Computed values

Ba2MgSeO6 (space group Fm-3m), electrons
functional: HSE06+SOC
S (600 K, doping 1e+18 cm⁻³): -447 μV/K
S (600 K, doping 1e+19 cm⁻³): -254 μV/K
S (600 K, doping 1e+20 cm⁻³): -94 μV/K

thallium lead chromium oxide (Tl2PbCr2O8) (space group R-3m), n-type carriers
functional: HSE06+SOC
S (600 K, doping 1e+18 cm⁻³): -659 μV/K
S (600 K, doping 1e+19 cm⁻³): -460 μV/K
S (600 K, doping 1e+20 cm⁻³): -263 μV/K
S (600 K, doping 1e+21 cm⁻³): -88 μV/K

rubidium terbium sulfide (RbTbS2) (space group R-3m)
functional: hybrid DFT (HSE06)
remark: 4f levels left out
calculated Eg: 3.2 eV

yttrium indium telluride (Y5InTe4) (space group I4/m)
functional: r2SCAN+rVV10
volume-specific absorption cross-section σ_abs/V of a small sphere in H₂O (400–700 nm): 21 μm²/μm³
volume-specific absorption cross-section σ_abs/V of a small sphere in H₂O (700–1350 nm): 10 μm²/μm³